With r2SCAN with HSE06 band edges, we obtain for crystalline W3Mo on amorphous HfSiO4 with 7 O/nm² between them (remark: a learned potential made the glass; doubtful) a ΦBp of 3.808 eV.
With r2SCAN with hybrid band edges, we obtain for the a-Mg0.5Si0.5O1.29N0.14/4H-SiC interface (remark: a learned potential made the glass) a hole tunneling barrier of 1.641 eV.
With r2SCAN with HSE06 band edges, we obtain for largely disordered Sc3Ti on amorphous Al2O3 with 2 O/nm² between them (remark: a learned potential made the glass; doubtful) a ΦBp of 5.162 eV.
Calculations on a-SiO2 with an Ir3Tl metal gate with r2SCAN with HSE06 band edges (remark: a learned potential made the glass; doubtful) yield a ΦBp of 4.946 eV.
With r2SCAN with hybrid band edges, we obtain for amorphous Al0.8Si0.2O0.36N0.83 on 4H-SiC (remark: a learned potential made the glass) a hole tunneling barrier of 0.73 eV.
Calculations on a-HfSiO4 with a crystalline HfMo metal gate, interfacial oxygen 7 nm⁻² with r2SCAN with HSE06 band edges (remark: a learned potential made the glass; doubtful) yield a ΦBp of 4.622 eV.
Calculations on a-Al2O3 with a largely disordered BaNb metal gate, interfacial oxygen 7 nm⁻² with r2SCAN with HSE06 band edges (remark: a learned potential made the glass; doubtful) yield a ΦBp of 5.174 eV.
With r2SCAN with HSE06 band edges, we obtain for AlTi on amorphous ZrO2 (remark: a learned potential made the glass; doubtful) a ΦBp of 4.126 eV.
Calculations on a-HfSiO4 with a crystalline MoTiC2 metal gate, interfacial oxygen 2 nm⁻² with r2SCAN with HSE06 band edges (remark: a learned potential made the glass; doubtful) yield a ΦBp of 3.227 eV.
With r2SCAN with HSE06 band edges, we obtain for a-SiO2 with a Be3Pt metal gate (remark: a learned potential made the glass; doubtful) a ΦBp of 5.108 eV.
With r2SCAN with HSE06 band edges, we obtain for a-ZrO2 with a largely disordered Y3Pd metal gate, interfacial oxygen 7 nm⁻² (remark: a learned potential made the glass; doubtful) a ΦBp of 4.444 eV.
Calculations on Sn3Re on amorphous ZrO2 with r2SCAN with HSE06 band edges (remark: a learned potential made the glass; doubtful) yield a ΦBp of 3.61 eV.
Calculations on amorphous Ga0.9Er0.1O1.09N0.27 on GaN with r2SCAN with hybrid band edges (remark: a learned potential made the glass; 4f levels left out) yield a hole tunneling barrier of 0.449 eV.
With r2SCAN with hybrid band edges, we obtain for the a-La0.8Si0.2O0.97N0.42/4H-SiC interface (remark: a learned potential made the glass) a hole tunneling barrier of 0.292 eV.
Calculations on the a-Al0.8Sn0.2O1.37N0.15/GaN interface with r2SCAN with hybrid band edges (remark: a learned potential made the glass) yield a hole tunneling barrier of 0.832 eV.
With r2SCAN with HSE06 band edges, we obtain for a-Al2O3 with a crystalline NiRu metal gate, interfacial oxygen 2 nm⁻² (remark: a learned potential made the glass; doubtful) a ΦBp of 3.13 eV.
Calculations on a-ZrO2 with a crystalline NbW metal gate with r2SCAN with HSE06 band edges (remark: a learned potential made the glass; doubtful) yield a ΦBp of 3.972 eV.
With r2SCAN with hybrid band edges, we obtain for the a-Ga0.8La0.2O1.5/GaN interface (remark: a learned potential made the glass) a hole tunneling barrier of 0.968 eV.
Calculations on the a-Zn0.6Sn0.4O1.4/GaN interface with r2SCAN with hybrid band edges (remark: a learned potential made the glass) yield a hole tunneling barrier of 0.831 eV.
With r2SCAN with HSE06 band edges, we obtain for a-Al2O3 with a Ca3Au metal gate (remark: a learned potential made the glass; doubtful) a ΦBp of 5.11 eV.
Calculations on amorphous Al0.7Zr0.3O1.65 on 4H-SiC with r2SCAN with hybrid band edges (remark: a learned potential made the glass) yield a hole tunneling barrier of 2.525 eV.
With r2SCAN with HSE06 band edges, we obtain for a-Al2O3 with a Nb3Pb metal gate (remark: a learned potential made the glass; doubtful) a ΦBp of 4.217 eV.
Calculations on Pt on amorphous SiO2 with r2SCAN with HSE06 band edges (remark: a learned potential made the glass; doubtful) yield a ΦBp of 4.119 eV.
Calculations on a-Al2O3 with a Rh3Fe metal gate with r2SCAN with HSE06 band edges (remark: a learned potential made the glass; doubtful) yield a ΦBp of 3.62 eV.